Computed values

1. C<sub>12</sub>H<sub>13</sub>Cl<sub>3</sub>N<sub>4</sub>O in P-1: r2SCAN+rVV10 main component V<sub>zz</sub> of the EFG tensor at O -17.5 ×10²¹ V/m², electric field gradient asymmetry η at the oxygen nucleus 0.21, magnitude of e²qQ/h at the O site 10.8 MHz, highest ν<sub>NQR</sub>(O) 3.22 MHz